{"formula": "rhombohedral BaPH", "sg": "R3m, no. 160", "xc": "r2SCAN", "vibrational free energy F_vib at T = 50 K [meV per atom]": 80, "vibrational free energy F_vib at T = 100 K [meV per atom]": 76, "vibrational free energy F_vib at T = 200 K [meV per atom]": 58, "vibrational free energy F_vib at T = 298 K [meV per atom]": 32, "vibrational free energy F_vib at T = 600 K [meV per atom]": -87, "vibrational free energy F_vib at T = 1000 K [meV per atom]": -296}
{"formula": "cubic TlPd₃H", "sg": "Pm3̄m, no. 221", "xc": "r2SCAN", "vibrational free energy F_vib at T = 50 K [meV per atom]": 31, "vibrational free energy F_vib at T = 100 K [meV per atom]": 26, "vibrational free energy F_vib at T = 200 K [meV per atom]": 4, "vibrational free energy F_vib at T = 298 K [meV per atom]": -28, "vibrational free energy F_vib at T = 600 K [meV per atom]": -170, "vibrational free energy F_vib at T = 1000 K [meV per atom]": -417}
{"formula": "tetragonal Np₂Se₅", "sg": "P4₂/nmc, no. 137", "xc": "r2SCAN", "vibrational free energy F_vib at T = 50 K [meV per atom]": 20, "vibrational free energy F_vib at T = 100 K [meV per atom]": 14, "vibrational free energy F_vib at T = 200 K [meV per atom]": -12, "vibrational free energy F_vib at T = 298 K [meV per atom]": -50, "vibrational free energy F_vib at T = 600 K [meV per atom]": -212, "vibrational free energy F_vib at T = 1000 K [meV per atom]": -485}
{"formula": "rhombohedral Cr₈FeZn₃S₁₆", "sg": "R3m, no. 160", "xc": "r2SCAN", "vibrational free energy F_vib at T = 50 K [meV per atom]": 46, "vibrational free energy F_vib at T = 100 K [meV per atom]": 44, "vibrational free energy F_vib at T = 200 K [meV per atom]": 33, "vibrational free energy F_vib at T = 298 K [meV per atom]": 12, "vibrational free energy F_vib at T = 600 K [meV per atom]": -91, "vibrational free energy F_vib at T = 1000 K [meV per atom]": -287}